We ran PBEsol+SOC on Sr2MnO2Cl2 [I4/mmm, No. 139] (remark: other calculations of this phase find no net moment) and found that its net moment is 4.60 μB/formula unit.